Computed values

crystal & space group & functional & film's extinction coefficient k at 365 nm & film's refractive index n at 365 nm \\
\hline
hexagonal Sc$_{3}$FeAl$_{3}$Ge$_{2}$ (scandium iron aluminum germanide) & #189 & r²SCAN, with independent particles & 2.87 & 2.96 \\